Simulation summary

| Formula | Symmetry | Method | Remark | Result |
|---|---|---|---|---|
| Sc6RuSn2 | P-62m | r²SCAN | - | unit-cell volume 202.7 Å³; number of formula units Z 1 |
| CaMgFeH6 | F-43m | SevenNet-0 (machine-learned potential) | - | unit-cell volume 308.1 Å³; number of atoms in the cell 36 |
| TiWAl6 | P4/mmm | EAM (force field) | doubtful: it relaxed to a cell whose proportions differ from the given one's by over 8% | unit-cell volume 134.7 Å³; number of atoms in the cell 8 |
| CsPbCl2F | Cmmm | PET-MAD-S 1.6 (machine-learned potential) | - | unit-cell volume (20 atoms) 623.5 Å³; volume per atom 31.18 Å³ |
| Rb4In4Po3Te | Cm | r²SCAN | - | unit-cell volume 998.1 Å³; number of formula units Z 2 |
| In3Al2P4Sb | R3m | GGA-PBEsol | - | unit-cell volume (hexagonal axes, 30 atoms) 751.8 Å³; volume per atom 25.06 Å³ |
| SnPb2S2I2 | C2/m | r²SCAN | - | unit-cell volume (Z = 2) 485.8 Å³ |
| Ga7P4As3 | R3m | DFT-LDA | - | unit-cell volume (hexagonal axes) 878.8 Å³; number of formula units Z 3 |
| Li2GeSe3 | Imm2 | HSE | - | unit-cell volume 283.1 Å³; number of formula units Z 2; volume per atom 23.60 Å³ |
| V6Cr5Ni | Immm | r²SCAN | - | unit-cell volume 301.9 Å³; number of formula units Z 2 |
| MnZr6I12 | R-3 | r2SCAN+rVV10 | - | unit-cell volume (hexagonal axes, Z = 3) 1920 Å³; volume per atom 33.69 Å³ |
| NaCl-type sodium hydride | - | PET-OMat (a learned potential that was trained on PBE), at its own relaxed structure and not DFT's | - | unit-cell volume 113.0 Å³; number of formula units Z 4 |